Calculated properties

D019 Fe3Sn [P63/mmc], -1.2% biaxial strain in the (0001) plane / PBEsol+DMFT / Sommerfeld coefficient 168.12 mJ/(mol K²)
hexagonal AlB3C3 [P6322] / r2SCAN, harmonic / band-edge frequency ratio f_upper/f_lower of the first phononic bandgap calculated with r2SCAN (1 if no gap exists) 1.01 / r2SCAN zero-point vibrational energy 129.3 meV per atom / r2SCAN vibrational entropy at 298 K 60.9 J/(mol K)